First-principles data

NpPt3Rb2O12 (R-3m, #166) by DFT-r2SCAN => heat of formation -1.30 eV per atom
BaSe(100) covered by Ir3Si(001) by r2SCAN+rVV10 => closest atomic contact across the interface 2.60 Å, interfacial dipole 2.47 eV
Sn2MgSr (P4/mmm, #123) by DFT-r2SCAN => real part of the dielectric constant at a wavelength of 633 nm -13, ε″(633 nm) 12
Mo4Sb2Te11 (R3) by DFT-HSE06 => theoretical direct gap E_g^dir 1.39 eV, theoretical E_g^SOC 0.92 eV
TiZn3 on β-Ga2O3(100) by r2SCAN with HSE06 band edges (remark: this method failed its lab check) => E_c − E_F at the interface 0.31 eV, E_F − E_v at the interface 3.88 eV
La5Zn2Sb (I4/mcm) by DFT-r2SCAN => product of resistivity and electron mean free path along the least favourable axis 38.3 ×10⁻¹⁶ Ω m², charge-current spin polarization P_j -1 %
C6H9N3S3 (P6_3/m, #176) by r2SCAN+rVV10 => formation energy relative to the convex hull 180 meV/atom, cohesive energy 4.38 eV per atom, crystallographic density D_x 1.66 g/cm³
normal spinel Al2MgO4, point defect N_O, growth conditions most conducive to defect formation by r2SCAN with HSE06 band edges => defect formation energy with E_F halfway between the VBM and CBM 2.24 eV
Bi3Mg3La (R-3, #148), electrons in the conduction band by HSE06+SOC => maximum S²σ/τ at 300 K 29 ×10¹⁰ W/(m K² s), maximum S²σ/τ at 600 K 44 ×10¹⁰ W/(m K² s), maximum S²σ/τ at 900 K 56 ×10¹⁰ W/(m K² s)
Ca1.25Sr3.75Si3 (I4/mcm, #140), chemically disordered alloy by DFT-r2SCAN => heat of formation -0.49 eV per atom
4H-SiC (P63mc), Cu on C's site, site 2a at 0 0 0.19, in the growth that favours it most by r2SCAN with HSE06 band edges (remark: further charges may be stable) => formation energy at the VBM for charge state +3 1.67 eV, formation energy at the VBM for charge state +2 2.90 eV, formation energy at the VBM for charge state +1 4.26 eV, formation energy at the VBM for charge state -1 8.82 eV, formation energy at the VBM for charge state -2 11.91 eV, formation energy at the VBM for charge state -3 15.76 eV
Hg6Ag2Sr (Immm, #71) by DFT-PBEsol => volume 24.3 Å^3/atom